Simulation summary

magnesium tin nitride in Pna2₁ / HSE06 / κL along a at 300 K (HSE06, BTE): 46.19 W/(m·K) / bb component of the lattice thermal conductivity tensor at 300 K (BTE with HSE06 force constants): 44.91 W/(m·K) / lattice thermal conductivity along the c axis at 300 K (BTE, HSE06): 48.94 W/(m·K) / Λ50 at 300 K (phonon BTE, HSE06): 409.5 nm / average isotopically pure lattice thermal conductivity at 300 K (BTE, HSE06): 51.37 W/(m·K) / Γ_4ph/Γ_total of heat-carrying modes (300 K, BTE, HSE06): 2.5 %
Al₆Ge₅ in R-3c / HSE06 / κL along a at 300 K (HSE06, BTE): 6.07 W/(m·K) / bb component of the lattice thermal conductivity tensor at 300 K (BTE with HSE06 force constants): 6.07 W/(m·K) / lattice thermal conductivity along the c axis at 300 K (BTE, HSE06): 7.03 W/(m·K) / Λ50 at 300 K (phonon BTE, HSE06): 197.4 nm / average isotopically pure lattice thermal conductivity at 300 K (BTE, HSE06): 6.48 W/(m·K) / four-phonon contribution to the total scattering rate of heat-carrying phonons at 300 K (HSE06): 9 %
MgZn₄O₅ in P3m1 / HSE06 / κL along a at 300 K (HSE06, BTE): 40.85 W/(m·K) / bb component of the lattice thermal conductivity tensor at 300 K (BTE with HSE06 force constants): 40.85 W/(m·K) / lattice thermal conductivity along the c axis at 300 K (BTE, HSE06): 21.92 W/(m·K) / Λ50 at 300 K (phonon BTE, HSE06): 119.7 nm / average isotopically pure lattice thermal conductivity at 300 K (BTE, HSE06): 37.69 W/(m·K) / Γ_4ph/Γ_total of heat-carrying modes (300 K, BTE, HSE06): 8.3 %